Calculated properties

At the GGA-PBEsol level, MnCo2Ga3 (P4/mmm) shows a ρ of 8.905 g/cm3, a mean nearest-neighbor separation of 2.477 angstrom, a lattice parameter a of 2.773 angstrom, a c of 9.259 angstrom and a mean first-shell distance ⟨R⟩ for the Ga site of 2.630 angstrom.
According to r²SCAN, ScZn2Sn2 (Cmcm) has a heat of formation of -0.28 eV atom⁻¹.
At the r²SCAN level, La2ZnPtO6 (R-3) shows a specific heat capacity at constant volume cV (T = 298 K) of 0.321 kJ/(kg K).
At the r²SCAN level, Sr3MoN4 (Pmn21) shows a Mo 4d electron count per atom (filled states) of 3.8, an occupied Mo 4d band center relative to the valence band maximum of -3.09 eV, a N 2p electron count per atom (filled states) of 4.4 and an occupied N 2p band center relative to the valence band maximum of -1.60 eV.
According to r²SCAN shifted to the HSE06 gap with spin–orbit coupling, Ca12Bi4PN3 (Im-3m) has a long-wavelength refractive index of 3.25, an optical permittivity ε_opt of 10.6, an index of refraction at 589 nm of 3.39, an absorption threshold for vertical transitions at α = 1 μm⁻¹ of 0.62 eV, a calculated absorption threshold measured from the band-gap energy of 0.03 eV and an absorption threshold for vertical transitions at α = 10 μm⁻¹ of 1.63 eV.
According to r²SCAN, Mg2RhGa (P63/mmc) has a V/N of 17.5 A^3/atom.
At the HSE level, Mg2AsI6Br (P-3) shows a total magnetic moment per atom of 0.00 μB/atom.
According to EAM (force field), AuAg3 (I4/mmm) ((001) biaxial strain, ε = -1%) has a lowest optical phonon frequency at Γ (imaginary shown as negative) of 99.53 cm^-1.
At the MS-B86bl level, Ni8In (I4/mmm) (non-spin-polarized) shows a calculated E_gap of 0.00 eV.
According to r²SCAN, Na2CaCeF8 (I-4m2) has a Vzz at the F nucleus of 3.48 ×10²¹ V/m² and a F-site field-gradient asymmetry parameter of 0.23.
According to r²SCAN, the (111) CsCl-type LaAg surface (top layer a half-occupied layer of Ag, then La) has a specific surface energy of 0.92 J/m².
According to r²SCAN, GaAl3N4 (Pm) has a lattice thermal conductivity κa at 300 K from r2SCAN BTE calculations of 123.14 W/m-K, a κ_lat,b (300 K, BTE, r2SCAN) of 174.80 W/m-K, a κL,c(300 K) from DFT (r2SCAN) + phonon BTE of 130.66 W/m-K, a thermal-conductivity-weighted median phonon mean free path at 300 K from r2SCAN BTE calculations of 517.1 nm, an average lattice thermal conductivity κL at 300 K without isotope scattering (Boltzmann transport equation, r2SCAN) of 148.45 W/m-K and a four-phonon contribution to the total scattering rate of heat-carrying phonons at 300 K (BTE, r2SCAN) of 2.0 %.
At the r²SCAN+rVV10 and HSE06 level, Ba5Fe4S11 (Pmn21) (remark: signs depend on the cell's orientation) shows a piezo constant e15 of 0.13 C m⁻², a piezo constant e24 of 0.07 C m⁻², a piezo constant e31 of 0.08 C m⁻², a piezo constant e32 of -0.03 C m⁻² and a piezo constant e33 of 0.04 C m⁻².
According to r²SCAN+U, Ba2GdPuO6 (Fm-3m) has a heat of formation of -3.34 eV atom⁻¹.
At the r²SCAN level, BaNiHfS3 (Cmcm) shows a Vzz at the Ba nucleus of -6.74 ×10²¹ V/m², a Ba-site field-gradient asymmetry parameter of 0.92, an abs(CQ) for Ba of 38.5 MHz, a max. NQR freq. (Ba) of 21.8 MHz, a Vzz at the Ni nucleus of -1.91 ×10²¹ V/m² and a Ni-site field-gradient asymmetry parameter of 0.66.
At the EV93 level, TlInTeS4 (I-4) shows an average electronic part of the relative permittivity of 7.621 and an orientationally averaged refractive index in the long-wavelength limit of 2.761.
At the r²SCAN level, Sr2ZnGa5 (Cmcm) shows an average Bader charge of Sr of 1.36 e, an average Bader charge of Zn of -0.50 e and an average Bader charge of Ga of -0.44 e.
According to r²SCAN+DMFT at 300 K with a fixed double counting, Ni2Pd3 (P-3m1) (double counting: fixed, bands: r2scan, kelvin: 300) has a percentage of magnetic-ion-derived states at the poorer edge of the DMFT gap Eg, reported as 0 if Eg is zero or set by a wide band of 0.00 %.
According to HSE06 with spin–orbit coupling, electrons in Ca4BiAsO (I4mm) has a Seebeck coefficient at 600 K and a carrier concentration of 1e+18 cm⁻³ of -456 μV/K, a Seebeck coefficient at 600 K and a carrier concentration of 1e+19 cm⁻³ of -264 μV/K and a Seebeck coefficient at 600 K and a carrier concentration of 1e+20 cm⁻³ of -115 μV/K.
At the r²SCAN+rVV10 level, CeAgBr6 (P-1) shows a conduction-band density-of-states effective mass of 7.5 m_0, a conduction-band effective DOS at 300 K of 5.1e+20 cm^-3, an energy of the next same-spin conduction band above the lowest conduction band of 0.50 eV, a hole effective mass of 1.1 m_0, a DOS effective mass m*_DOS (holes) of 4.8 m_0 and a valence band effective density of states Nv at 300 K of 2.6e+20 cm^-3.
According to r²SCAN, NbV2Ga2 (C2/m) has an imaginary part of the interband dielectric function at 0.5 eV of 52, an imaginary part of the interband dielectric function at 0.75 eV of 47, an imaginary part of the interband dielectric function at 1 eV of 40, an imaginary part of the interband dielectric function at 1.25 eV of 36, an imaginary part of the interband dielectric function at 1.5 eV of 32 and an imaginary part of the interband dielectric function at 2 eV of 22.
At the r²SCAN level, Ba2Ag7In (P-4m2) shows an intensity reflection coefficient at 450 nm of 69 %, an intensity reflection coefficient at 550 nm of 69 %, an intensity reflection coefficient at 633 nm of 70 % and an intensity reflection coefficient at 650 nm of 70 %.
According to r²SCAN and r²SCAN+rVV10, HfP2Se6 (R3) (remark: signs depend on the cell's orientation) has an electro-optical coefficient r22 of -1.18 pm/V, an electro-optical coefficient r33 of -0.59 pm/V, an electro-optical coefficient r41 of 0.31 pm/V, an electro-optical coefficient r11 of -0.11 pm/V, an electro-optical coefficient r51 of 0.07 pm/V and an electro-optical coefficient r13 of 0.05 pm/V.
According to r²SCAN+U+rVV10, MoBr2F (C2/c) has a largest atomic magnetic moment of 1.73 Bohr magnetons, a saturation magnetisation μ_0M_s of 0.00 T and a ferromagnetic stabilization energy relative to the lowest competing magnetic order of -17 meV per magnetic atom.